wurtzite ZnO [P63mc], +5.4% shear strain between [1-100] and [11-20]
functional: r²SCANh
calculated band gap: 2.05 eV
experiment: unstrained ZnO (hexagonal, P63mc): band gap 3.3 eV

SrYPd2In4 [Amm2]
functional: r²SCAN
400–700 nm absorption cross section per volume of a sphere in water in the small-particle limit: 17 μm²/μm³
700–1350 nm absorption cross section per volume of a sphere in water in the small-particle limit: 6.3 μm²/μm³

MgB2O4 [C2/c, no. 15], (100) facet
functional: r²SCAN+rVV10
surface ionisation energy: 7.16 eV

Au2NiFeLa3 [Cm, no. 8]
functional: PET-OMat-S (machine-learned potential)
remark: not the ground state
B0: 63 GPa

NbTa3As4 [C2, no. 5]
functional: r²SCAN
mean Nb–neighbor distance (6 nearest neighbors): 2.621 Å
mean Ta–neighbor distance (6 nearest neighbors): 2.620 Å

TlTh2 [I4/mcm, no. 140]
functional: r²SCAN
400–700 nm absorption cross section per volume of a sphere in water in the small-particle limit: 16 μm²/μm³
700–1350 nm absorption cross section per volume of a sphere in water in the small-particle limit: 3.8 μm²/μm³

Mn8Te3Se5 [Cm, no. 8], with the lattice vectors of Zn8Te3Se5
functional: SOGGA
D(E) averaged from about 0.4 eV below to about 0.4 eV above EF: 0.927 states/eV per atom
electron spin polarization in an energy window around EF: -9.59 %
max. atomic spin moment ms: 4.123 μB

Os7U4Si6 [Im-3m, no. 229]
functional: r²SCAN
E_f: -0.61 eV per atom

Zn4LaCa [Immm, no. 71]
functional: r²SCAN
daylight transmission at 10 nm thickness: 38 %
width of the energy range where the principal components of Re ε differ in sign: 0.00 eV
avg. Im ε_inter for λ from 800 to 2500 nm: 51

CaGa2Se4 [I422], interstitial Ga, in the growth that favours it most
functional: r²SCAN+rVV10 with HSE06 band edges
defect formation energy E^f for a mid-gap Fermi level: 0.94 eV

SnFeCu2S4 [I-42m, no. 121]
functional: r²SCAN
calculated band gap: 0.54 eV
experiment: band gap 1.52 eV (powder, flower-like particles, microwave synthesis)

PdAgP2O7 [C2, no. 5]
functional: r²SCAN
shear modulus: 41.6 GPa
Young's modulus E: 111 GPa
ν: 0.34
D_calc: 4.86 g/cm3
bulk modulus under hydrostatic loading: 111 GPa
elastic anisotropy (universal index): 1.9